First-principles data

Calculations on Rb3Sc2US6 [C2/m, no. 12] with r2SCAN+rVV10 yield a formation energy of -1.92 eV per atom.

Calculations on Li4CrNbO6 [C2] with r2SCAN+U yield an energy above hull of 19 meV/atom and a density of 4.11 g/cm³.